Computed values

scandium sesquisulfide [P-1] by r2SCAN with spin–orbit coupling → intrinsic Seebeck coefficient at 900 K 80 μV K⁻¹
SnCa₃Te₄ [P4/mmm] by HSE06 with spin–orbit coupling → a-axis Seebeck coefficient αa (undoped, T = 600 K) 91 μV K⁻¹, a-axis Seebeck coefficient αa (undoped, T = 900 K) 40 μV K⁻¹
AlBiAsO₆ [P-31c] by r2SCAN with spin–orbit coupling (remark: The undoped crystal's own electrons and holes change the coefficient by 10 μV/K or more up to 10²¹ per cm³ at 300 K, up to 10²¹ at 600 K and up to 10²¹ at 900 K, and the second set's often at heavier doping and lower temperature too. Those values hang on the overlap, and on giving electrons and holes the same relaxation time. r2SCAN can close a real gap. HSE06 gives these bands no gap) → intrinsic Seebeck coefficient at 300 K 3 μV K⁻¹, intrinsic Seebeck coefficient at 600 K 6 μV K⁻¹, intrinsic Seebeck coefficient at 900 K 12 μV K⁻¹
ScCuSrTe₂S [Cmcm] by r2SCAN with spin–orbit coupling (remark: The undoped crystal's own electrons and holes change the coefficient by 10 μV/K or more up to 10¹⁸ per cm³ at 600 K and up to 10¹⁹ at 900 K, and the second set's often at heavier doping and lower temperature too. Those values hang on the gap, and on giving electrons and holes the same relaxation time. r2SCAN usually makes a gap too narrow. HSE06 gives these bands a gap of 0.90 eV) → a-axis Seebeck coefficient αa (undoped, T = 300 K) 180 μV K⁻¹, a-axis Seebeck coefficient αa (undoped, T = 600 K) 54 μV K⁻¹, intrinsic Seebeck coefficient along the b axis at 300 K 79 μV K⁻¹, intrinsic Seebeck coefficient along the b axis at 600 K 84 μV K⁻¹, intrinsic Seebeck coefficient along the b axis at 900 K 109 μV K⁻¹
MgCa₂As₂ [Cmc2₁] by HSE06 with spin–orbit coupling → intrinsic Seebeck coefficient at 900 K -474 μV K⁻¹
diindium triselenide [P-3m1] by HSE06 with spin–orbit coupling → intrinsic Seebeck coefficient at 600 K -245 μV K⁻¹, intrinsic Seebeck coefficient at 900 K -178 μV K⁻¹
InAsS₃ [Cmc2₁] by HSE06 with spin–orbit coupling → intrinsic Seebeck coefficient at 900 K -269 μV K⁻¹
lanthanum copper oxytelluride [P4/nmm] by r2SCAN with spin–orbit coupling → intrinsic Seebeck coefficient at 600 K -196 μV K⁻¹, intrinsic Seebeck coefficient at 900 K -127 μV K⁻¹
Ta2NiSe5 [Cmcm] by r2SCAN with spin–orbit coupling (remark: The undoped crystal's own electrons and holes change the coefficient by 10 μV/K or more up to 10²⁰ per cm³ at 300 K, up to 10²¹ at 600 K and up to 10²¹ at 900 K, and the second set's often at heavier doping and lower temperature too. Those values, of which some even have their sign reversed, hang on the overlap, and on giving electrons and holes the same relaxation time. r2SCAN can close a real gap) → intrinsic Seebeck coefficient at 600 K -16 μV K⁻¹, intrinsic Seebeck coefficient at 900 K -27 μV K⁻¹
wurtzite copper(I) hydride by r2SCAN with spin–orbit coupling (remark: The undoped crystal's own electrons and holes change the coefficient by 10 μV/K or more up to 10¹⁸ per cm³ at 600 K and up to 10¹⁹ at 900 K, and the second set's often at heavier doping and lower temperature too. Those values hang on the gap, and on giving electrons and holes the same relaxation time. r2SCAN usually makes a gap too narrow. HSE06 gives these bands a gap of 1.46 eV) → intrinsic Seebeck coefficient at 600 K -70 μV K⁻¹, intrinsic Seebeck coefficient at 900 K -47 μV K⁻¹
Bi₂HoO₄Br [P4/mmm] by r2SCAN with spin–orbit coupling → intrinsic Seebeck coefficient at 900 K -534 μV K⁻¹
Cd₃O₂S [Cc] by HSE06 with spin–orbit coupling → intrinsic Seebeck coefficient at 600 K -784 μV K⁻¹, intrinsic Seebeck coefficient at 900 K -538 μV K⁻¹